Simulation summary

At the r²SCAN+rVV10 and r²SCAN level, GeSbF5 (P1) shows a hole Fröhlich coupling constant of 10.3 and an average LO phonon energy of 46 meV.
At the r²SCAN+rVV10 and r²SCAN level, MgCu$_{2}$SiTe$_{3}$S (Cm) shows a hole Fröhlich coupling constant of 0.361, a hole polaron binding energy of 12 meV and an average LO phonon energy of 33 meV.